Computed values

C6H4CdN2O4S3 (P212121)
functional: r2SCAN+rVV10
formation enthalpy: -0.4 eV per atom

tetragonal Al4GaP5 (No. 82)
functional: r2SCAN+D3(BJ)
remark: doubtful: it includes the strain energy of another functional's geometry
formation enthalpy: -0.7 eV per atom

tetragonal Zn4Pt5Mn (No. 123)
functional: r²SCAN
formation enthalpy: -0.7 eV per atom

tetragonal NaRbSe (No. 129)
functional: r2SCAN+rVV10
formation enthalpy: -1.3 eV per atom

cubic RhFeCrGe (No. 216)
functional: r²SCAN
formation enthalpy: -0.1 eV per atom

Sr2Ca2Ga3GeN4 (Pm)
functional: HSE06
formation enthalpy: -0.6 eV per atom

Y3As2Se (Immm)
functional: r²SCAN
formation enthalpy: -2.0 eV per atom

orthorhombic AgPd2As (No. 63)
functional: r²SCAN
formation enthalpy: -0.2 eV per atom